## orthorhombic Ba1 O4 Tb2 (Pnma)
r2SCAN results
maximum polar-mode LO frequency ωLO: 579 cm⁻¹

## RhRuF6 (R-3)
r2SCAN and HSE06 results
maximum polar-mode LO frequency ωLO: 631 cm⁻¹

## orthorhombic In2 O8 Sn1 Te1 (Cmmm)
r2SCAN results
maximum polar-mode LO frequency ωLO: 798 cm⁻¹

## Sr3Te4O11 (P-1)
r2SCAN results
maximum polar-mode LO frequency ωLO: 794 cm⁻¹

## orthorhombic I2 In1 (Pnna)
r2SCAN and r2SCAN+rVV10 results
maximum polar-mode LO frequency ωLO: 198 cm⁻¹

## Ba3(AsO4)2 (R-3m)
r2SCAN results
maximum polar-mode LO frequency ωLO: 890 cm⁻¹

## orthorhombic La1 Mg2 N4 Nb1 (Pmn21)
r2SCAN results
maximum polar-mode LO frequency ωLO: 823 cm⁻¹

## orthorhombic Al2 Ni1 S4 (Imma)
r2SCAN and HSE06 results
maximum polar-mode LO frequency ωLO: 490 cm⁻¹

## monoclinic Ga2 S2 Se2 Zn1 (C2)
r2SCAN results
maximum polar-mode LO frequency ωLO: 367 cm⁻¹

## CsSbClF3 (I-42m)
r2SCAN results
maximum polar-mode LO frequency ωLO: 573 cm⁻¹

## 4H-PbI2 (P63mc)
r2SCAN and r2SCAN+rVV10 results
maximum polar-mode LO frequency ωLO: 125 cm⁻¹

## tetragonal Al1 Ga1 Mn1 Se4 (I-4)
r2SCAN+rVV10 and HSE06 results
maximum polar-mode LO frequency ωLO: 385 cm⁻¹

## trigonal Se3 Te1 W2 (P3m1)
r2SCAN and r2SCAN+rVV10 results
maximum polar-mode LO frequency ωLO: 304 cm⁻¹

## In2(CN2)3 (R-3c)
r2SCAN results
maximum polar-mode LO frequency ωLO: 2254 cm⁻¹

## E-type Gd2Si2O7 (Pnma)
PBEsol results
maximum polar-mode LO frequency ωLO: 1037 cm⁻¹

## tetragonal Fe1 La1 O4 Sr1 (I4mm)
r2SCAN+U and HSE06 results
maximum polar-mode LO frequency ωLO: 711 cm⁻¹

## monoclinic Cd2 O5 U1 (C2/c)
r2SCAN results
maximum polar-mode LO frequency ωLO: 734 cm⁻¹

## PbCo3(P2O7)2 (P21/c)
r2SCAN+U and HSE06 results
maximum polar-mode LO frequency ωLO: 1218 cm⁻¹

## orthorhombic Be1 F4 H5 Li1 N2 (Pna21)
r2SCAN results
maximum polar-mode LO frequency ωLO: 3510 cm⁻¹

## orthorhombic O7 Sb1 Sm3 (Cmcm)
r2SCAN results
maximum polar-mode LO frequency ωLO: 718 cm⁻¹

## monoclinic As3 Sb1 Se6 (P21/m)
r2SCAN and r2SCAN+rVV10 results
maximum polar-mode LO frequency ωLO: 266 cm⁻¹

## monoclinic Eu1 K1 O3 Pd1 (C2/m)
PBEsol+U results
maximum polar-mode LO frequency ωLO: 753 cm⁻¹

## double perovskite Sr2InOsO6
r2SCAN and HSE06 results
maximum polar-mode LO frequency ωLO: 739 cm⁻¹

## trigonal O2 S1 Tb2 (P-3m1)
r2SCAN results
maximum polar-mode LO frequency ωLO: 557 cm⁻¹

## orthorhombic K3 Nb1 S4 (Pnma)
r2SCAN and r2SCAN+rVV10 results
maximum polar-mode LO frequency ωLO: 472 cm⁻¹

## LaMn2O5 (Pbam)
r2SCAN+U and HSE06 results
maximum polar-mode LO frequency ωLO: 706 cm⁻¹

## monoclinic Ba1 Ca2 Sr1 Te4 (P2/m)
r2SCAN and r2SCAN+rVV10 results
maximum polar-mode LO frequency ωLO: 212 cm⁻¹

## hexagonal Ba2 O6 Rh1 Ta1 (P63/mmc)
r2SCAN results
maximum polar-mode LO frequency ωLO: 846 cm⁻¹

## monoclinic Ag2 Sb1 Se4 Y1 (P2/m)
r2SCAN results
maximum polar-mode LO frequency ωLO: 202 cm⁻¹

## orthorhombic Na4 P2 Se6 (Cmce)
r2SCAN and r2SCAN+rVV10 results
remark: has imaginary modes
maximum polar-mode LO frequency ωLO: 475 cm⁻¹

## monoclinic O12 Pb4 Ti1 Zr3 (Cm)
r2SCAN results
maximum polar-mode LO frequency ωLO: 779 cm⁻¹

## triclinic Cr1 Hg1 O6 Pb2 (P-1)
r2SCAN and r2SCAN+rVV10 results
maximum polar-mode LO frequency ωLO: 943 cm⁻¹